Calculations on Pd<sub>2</sub>AlSi (#14) with DFT-PBEsol yield a conventional cell volume (Z = 4) of 237.5 Å³.

Calculations on HfCu2In (Fm-3m) with DFT (LDA) yield a unit cell volume of 243.9 Å³ and a number of atoms in the cell of 16.